Formula; Symmetry; Case; Theory; ω at 50% κph accumulation [cm^-1]; ω at 90% κph accumulation [cm^-1]
EuBi2O4Cl; P4/mmm; at 300 K; r2SCAN; 64; 310
Mg2ZnTeO6; R3; at 600 K; r2SCAN; 64; 153
BaCu3O4; Cmmm; at 300 K; r2SCAN; 68; 247
Mn2CrO4; #15; T/K = 300; r²SCAN+U; 75; 213
BP; R-3m; at 300 K; r2SCAN; 193; 344
groutite (manganese(III) oxide hydroxide); -; T/K = 300; r²SCAN+U; 102; 240
K4Y3SbSe8; #166; T/K = 300; r²SCAN+rVV10; 55; 133
Ba3SrRu2O9; #15; T/K = 300; r2SCAN; 59; 470
CoNi7Si8; #2; T/K = 600; r2SCAN; 77; 156
mullite-type Bi2Fe4O9; -; T/K = 600; r²SCAN+U; 38; 256
La2ZnTi2O8; P-4m2; at 600 K; r2SCAN; 65; 347
KZn4Sb3O12; #146; T/K = 600; r2SCAN; 45; 124